DFT results

## BaSnS2 [P21/c], on the r2SCAN+rVV10 structure
DD-RSH-CAM with spin-orbit coupling results
computed lowest direct bandgap: 2.81 eV
expt.: band gap = 2.4 eV (monoclinic)

## Th3AsTe3 [P21/m]
r2SCAN+rVV10 results
bulk elastic modulus: 55 GPa

## Nd3CuSiS7 [P63]
r2SCAN+rVV10 results
remark: 4f moments left out
magnetic moment per atom: 0.0 μB/atom

## calcium ferrate(VI) (CaFeO4) [I41/a]
PBEsol+SOC results
maximum spin magnetic moment on a single atom: 1.188 μB
magnitude of the largest atomic orbital magnetic moment: 0.023 μB

## BaIrSb2 [Cmcm]
r2SCAN+rVV10 results
volume per atom: 27 Å³/atom

## CsAuC2 [P42/mmc]
PET-OMat-S+D3(BJ) (machine-learned potential) results
elastic tensor component C44: 0.44 GPa
Poisson's ratio νH in the Hill approximation: 0.305

## CoGaAl [Pnma]
r²SCAN results
Drude plasma energy ħΩ_p: 3.63 eV
rms Fermi velocity ⟨v_F²⟩^(1/2): 4.11 ×10⁵ m/s
λ × ρ0: 16.0 ×10⁻¹⁶ Ω m²
ωp,min: 2.85 eV
maximum plasma frequency: 4.69 eV
ρ0λ along the best axis: 9.30 ×10⁻¹⁶ Ω m²

## CsPbF3 [R3c]
r²SCAN results
static relative permittivity: 14

## Mg7Ni2Cu2 [C2/m]
r²SCAN results
R at λ = 450 nm: 69 %
R at λ = 550 nm: 73 %
R at λ = 633 nm: 72 %
R at λ = 650 nm: 72 %

## FeSbO3 [Pnma]
r2SCAN+U results
magnetic moment per atom: 0.0 μB/atom

## V2PtGa [P4/mmm]
r²SCAN results
unsigned quadrupole coupling constant (QCC) of Ga: 18.5 MHz
highest ν_NQR(Ga): 9.24 MHz

## KCeMnTe3 [Cmcm]
r2SCAN+rVV10 shifted to the HSE06 gap results
computed absorption onset relative to the band gap: 0.15 eV
E_onset (direct absorption, α = 10/μm): 3.54 eV
absorption coefficient at 589 nm from direct transitions: 0.00 per μm
maximum theoretical PV efficiency for a 0.5-micrometer-thick absorber (direct absorption only): 6.8 %